DFT results

| crystal | space group | system | theory | remark | result | experiment |
|---|---|---|---|---|---|---|
| half-Heusler RuTaSb | - | V_Ta | r2SCAN with HSE06 band edges | - | (2−/3−) thermodynamic transition level above the valence band edge 0.89 eV; (2−/3−) thermodynamic transition level below the conduction band edge 0.41 eV | - |
| 51R-silicon carbide | R3m | - | r²SCAN | - | C11 526 GPa; C12 110 GPa; C13 51.4 GPa; C33 576 GPa; C44 172 GPa; C14 3.1 GPa | - |
| rhombohedral NaBO₂ (sodium metaborate) | R3̄c | - | r2SCAN+D4 | - | a 11.831 Å; c lattice constant 6.303 Å | a = 11.94, c = 6.49 Å |
| trigonal Np₂ZnK₃O₉ | P3̄m1 | - | r²SCAN | - | cell volume per atom 14.2 Å^3/atom | - |
| orthorhombic Ga₅Ti₃ | Cmcm | - | r²SCAN | - | reflectance at 450 nm 46 %; reflectance at 550 nm 49 %; reflectance at 633 nm 50 %; reflectance at 650 nm 51 % | - |
| Nb2CAs MAX phase | P63/mmc | - | r²SCAN | - | ρ(300 K) 18.0 μΩ-cm | resistivity 130 μΩ cm (211 MAX phase, 300 K) |
| tetragonal Al₂Fe₂Y | I4/mmm | spins ferromagnetic | PBEsol | - | ΔH_f -0.22 eV/atom | - |
| rhombohedral TiZr₃Se₈ | R3̄m | - | r2SCAN+rVV10 | - | energy above the convex hull 25 meV per atom; energy of cohesion 5.18 eV/atom; density 5.17 g/cc | - |
| monoclinic CdPb₂O₂Cl₂ | C2/m | - | r2SCAN+rVV10 | - | E_exf 22.7 meV/Å²; exfoliation energy E_exf 76 meV per atom; monolayer ionization energy 6.24 eV; monolayer electron affinity χ 2.59 eV | - |
| triclinic C₁₂H₂₆Br₂N₂O₂ | P1̄ | - | r2SCAN+rVV10 | - | energy above the convex hull 114 meV per atom; energy of cohesion 4.20 eV/atom; density 1.71 g/cc | - |
| hexagonal C (carbon) | P6₃/mmc | - | r2SCAN+rVV10 | - | strain ε of the layer when freed from the bulk 0.0 %; centre-to-centre layer separation in the crystal 3.41 Å; shortest interlayer contact 3.34 Å | - |
| orthorhombic CuHoS₂ | Pnma | - | r²SCAN | - | position of the strongest infrared absorption band 194 cm^-1; integrated IR intensity (strongest peak) 513 km/mol; IR intensity summed over all modes 1446 km/mol; highest LO frequency of the IR-active modes 370 cm^-1 | - |
| ZrGe2N4 | R-3 | - | r²SCAN | - | cell volume per atom 13.5 Å^3/atom | - |
| NaY(PO4)F | C2/m | N on O's site, site 8j at 0.19 0.32 0.65 | r2SCAN with HSE06 band edges | - | ZPL energy for electron capture by the 0 charge state 4.58 eV; relaxation energy E_rel (electron capture, initial charge 0) 1.55 eV; average phonon energy for electron capture in charge state 0 73 meV; HR factor S, lower limit (e⁻ capture, charge state 0) 21.1; peak emission energy E_em for electron capture at charge 0 (if radiative) 3.04 eV | - |
| monoclinic Sn₂Sc₅ | C2/c | - | r²SCAN | - | spontaneous magnetization 0.14 T; DOS spin polarization at E_F -28 % | - |
| monoclinic CrSnP₂O₈ | P2₁/m | at 600 K | r2SCAN+U | - | 50% thermal conductivity accumulation frequency 53 cm^-1; 90% thermal conductivity accumulation frequency 165 cm^-1 | - |
| orthorhombic Cu₄Ca₃Ge₄ | Immm | - | r²SCAN | - | Im ε_inter at ħω = 0.5 eV 53; Im ε_inter at ħω = 0.75 eV 33; Im ε_inter at ħω = 1 eV 26; Im ε_inter at ħω = 1.25 eV 18; Im ε_inter at ħω = 1.5 eV 12; Im ε_inter at ħω = 2 eV 8.8 | - |
| rhombohedral RhBiO₃ | R3c | - | r²SCAN | - | energy above the convex hull 37 meV per atom; energy of cohesion 4.31 eV/atom; density 9.65 g/cc; formation energy with SOC -0.972 eV/atom | - |
| tetragonal Ni₄Ti₂ZrSb₄ | I4̄2m | - | r²SCAN | - | energy above the convex hull 11 meV per atom; energy of cohesion 4.64 eV/atom; density 7.26 g/cc; formation energy with SOC -0.650 eV/atom | - |
| tetragonal Al₂GaInP₄ | I4̄ | - | r²SCAN | - | ω_max(Γ) of the simulation cell 448.2 cm^-1; enthalpy of mixing ΔH_mix from the I4̄2d end members InAlP₂ and GaAlP₂ 8.260 meV per atom | - |
| orthorhombic Cd₂HgSe₂S | Cmc2₁ | at 300 K | r2SCAN+rVV10 | - | median heat-carrier MFP 20 nm; median group speed of heat-conducting phonon modes 1.3 km/s; median relaxation time of heat-carrying phonons 13 ps | - |
| FrYbCdTe3 | Cmcm | - | r2SCAN+rVV10 | - | Yb 5d orbital occupancy per atom 2.0; Yb 4f orbital occupancy per atom 13.5; band center ε_4f − E_F of occupied Yb states -1.20 eV; Cd 4d orbital occupancy per atom 10; band center ε_4d − E_F of occupied Cd states -8.35 eV; Te 5s orbital occupancy per atom 1.7 | - |
| monoclinic MoTl₂RbBr₈ | P2/m | - | HSE06 | - | theoretical direct band gap 0.57 eV | - |
| cubic boron arsenide | - | - | r²SCAN | - | density 5.20 g/cc; E_hull (compound itself excluded from the hull) 19 meV per atom; energy of cohesion 4.63 eV/atom | density 5.22 g/cm³ |
| tetragonal AgZrHf₂ | P4/mmm | - | HSE06 | - | cell volume per atom 21.4 Å^3/atom | - |
| SnPb3S3Se | Pmmm | - | HSE06 | - | theoretical E_g (direct) 0.157 eV | - |
| Cu2HgGeTe3S | Cm | - | r2SCAN + spin-orbit coupling | The undoped crystal's own electrons and holes change the coefficient by 10 μV/K or more up to 10²⁰ per cm³ at 300 K, up to 10²⁰ at 600 K and up to 10²⁰ at 900 K, and the second set's often at heavier doping and lower temperature too. Those values, of which some even have their sign reversed, hang on the overlap, and on giving electrons and holes the same relaxation time. r2SCAN can close a real gap. HSE06 gives these bands a gap of 0.27 eV | thermoelectric power of the undoped crystal at 300 K 7 uV/K; thermoelectric power of the undoped crystal at 600 K -8 uV/K; thermoelectric power of the undoped crystal at 900 K -22 uV/K | - |
| rhombohedral MoCr₃O₆ | R3 | - | r2SCAN+U+rVV10 | - | total magnetic moment per atom 0.00 μ_B/atom | - |
| tetragonal ZnBa₂N₂ | I4/mmm | - | r²SCAN | - | total magnetic moment per atom 0.00 μ_B/atom | - |
| Pnma TiSi(110)/P6₃/mmc MgMoN₂(0001) interface | - | - | r2SCAN+rVV10 | this method failed a lab check: work of separation | work per unit area to separate the interface into two free surfaces 1.60 J m⁻² | - |
| Zr4PtGa | I422 | - | r²SCAN | - | density 8.60 g/cc; E_hull (compound itself excluded from the hull) 24 meV per atom; energy of cohesion 5.87 eV/atom; density of states at the Fermi level 0.90 per eV per atom | - |
| triclinic Pd₂O₅S | P1̄ | - | r2SCAN+rVV10 | - | theoretical energy band gap 0.00 eV | - |